Computed values

Formula  Symmetry  Functional  Remark  Result
ordered PbSe₀.₈Te₀.₂  I4/m, no. 87  PBEsol  -  unit cell volume (20 atoms) 588.9 Å³; volume per atom 29.45 Å³
LaCuGa₃  I4mm, no. 107  r²SCAN  -  unit cell volume 190.5 Å³; number of atoms in the cell 10; volume per atom 19.05 Å³
PdCoB  Fmmm, no. 69  SCAN  doubtful  unit cell volume (24 atoms) 249.7 Å³; volume per atom 10.40 Å³
C₁₄H₁₂CoN₂O₁₀  P1̄, no. 2  r2SCAN+rVV10  -  unit cell volume 354.5 Å³; number of formula units Z 1
Na₂PtH₄  I4/mmm, no. 139  r²SCAN  -  unit cell volume (Z = 2) 179.8 Å³; volume per atom 12.84 Å³
CaAg₂Ga₄  I4/mmm, no. 139  HSE06  -  unit cell volume (14 atoms) 273.3 Å³; volume per atom 19.52 Å³
SnGeO₄  C2/m, no. 12  PBEsol  -  unit cell volume 490.5 Å³; number of formula units Z 4; volume per atom 20.44 Å³
In₂Al₂NSb₃  P3m1, no. 156  LDA  -  unit cell volume 211.4 Å³; number of atoms in the cell 8
Ca2Mg2Cu  R-3m  SevenNet-0 (machine-learned potential)  -  unit cell volume (hexagonal axes, Z = 3) 386.2 Å³
Ta3NbO10  Amm2  PET-OMat-S (machine-learned potential)  -  unit cell volume 497.6 Å³; number of formula units Z 2; volume per atom 17.77 Å³
LaNiC2  Amm2  AM05  -  unit cell volume 107.8 Å³; number of atoms in the cell 8; volume per atom 13.47 Å³
FeScTaO5  Cc  r2SCAN+U  -  unit cell volume (Z = 4) 379.5 Å³
AlGa3P4  Amm2  GFN1-xTB (tight binding)  -  unit cell volume (16 atoms) 373.1 Å³
ordered Zr₀.₅Ti₀.₅Br₄  P2, no. 3  r2SCAN+D3(BJ)  -  unit cell volume 311.4 Å³; number of atoms in the cell 10
CdO  R3m, no. 160  r²SCAN  -  unit cell volume (hexagonal axes, Z = 12) 391.3 Å³
CeMnFeGe₂  I4̄m2, no. 119  PET-OMat-S (machine-learned potential)  -  unit cell volume (Z = 2) 171.0 Å³
Pb₃CdSe₄  C2/m, no. 12  LDA  -  unit cell volume (Z = 2) 412.4 Å³; volume per atom 25.77 Å³
BaGa2Te4  P4/nbm  r2SCAN+rVV10  -  unit cell volume (14 atoms) 485.7 Å³
ordered K₁.₅Li₀.₅CrO₄  P3̄m1, no. 164  r²SCAN  -  unit cell volume (14 atoms) 205.1 Å³; volume per atom 14.65 Å³
SnB₂MoO₆  R3̄, no. 148  r²SCAN  -  unit cell volume (hexagonal axes, Z = 3) 345.9 Å³
BaAlGeH  P3m1, no. 156  HSE06  -  unit cell volume (Z = 1) 85.56 Å³
Zn3CoFe8O16  R3m  r2SCAN+U  -  unit cell volume (hexagonal axes) 901.3 Å³; number of atoms in the cell 84
rhombohedral SbI3  R-3  PBE+D3(BJ)  -  unit cell volume (hexagonal axes, Z = 6) 967.4 Å³; volume per atom 40.31 Å³
FeAsO₄  Pmn2₁, no. 31  r2SCAN+U  -  unit cell volume 133.3 Å³; number of atoms in the cell 12